DFT results

Compound, Symmetry, System, Method, Remark, Result
ZrHf2S3Se3, #156, -, r2SCAN+rVV10, -, effective mass of electrons 0.62 m_e
weberite-type Ag2Te2O7, -, (001)-plane biaxial strain: +0.75%, PBEsol, "doubtful: the average over energy may be far from the value at the Fermi level itself, and can even change the other way", electronic DOS in a window of about ±0.4 eV centered on the Fermi energy 0.328 states/eV per atom
K2NaInSb2(130), #64, "top layer K, then Sb, K, NaIn, Sb, K and Sb", r2SCAN+rVV10, -, outward relaxation of surface K atoms relative to the slab center -0.13 Å
Sc4GeAsSe2, P2/m, -, r2SCAN, -, G-modulus 57.5 GPa; Young's modulus 141 GPa; Poisson's ratio (μ) 0.22; mass density 4.87 g cm⁻³; hydrostatic bulk modulus 84.8 GPa; A^U 0.32